{"compound": "BiNbZr3", "space_group": "No. 12", "system": "(100) face, 10.9 Å thick film", "method": "HSEsol", "remark": "doubtful: it includes the strain energy of another functional's geometry", "surface energy γ [J/m²]": 1.89}
{"compound": "Ca3GeIn3Pd2", "space_group": "No. 189", "method": "r2SCAN", "main component V_zz of the EFG tensor at Ca [×10²¹ V/m²]": 1.09, "asymmetry parameter η of the Ca EFG tensor": 0.98, "magnitude of e²qQ/h at the Ca site [MHz]": 1.08, "highest Ca NQR frequency [MHz]": 0.208, "main component V_zz of the EFG tensor at Pd [×10²¹ V/m²]": 11.9, "asymmetry parameter η of the Pd EFG tensor": 0.00}
{"compound": "Ba4GaIr", "space_group": "No. 15", "method": "r2SCAN", "main component V_zz of the EFG tensor at Ga [×10²¹ V/m²]": 3.69, "magnitude of e²qQ/h at the Ga site [MHz]": 15.3, "highest Ga NQR frequency [MHz]": 7.63}
{"compound": "Ir3Mn", "space_group": "No. 123", "method": "PBEsol", "remark": "not the ground state", "lattice constant a [Å]": 3.771, "unit-cell edge length c [Å]": 3.776, "mass per unit volume [g/cm^3]": 19.53, "mean distance to the closest neighbouring atom [Å]": 2.666, "minimum first-shell coordination distance d_min of Mn [Å]": 2.666, "maximum first-shell Mn–neighbour separation r_max [Å]": 2.668}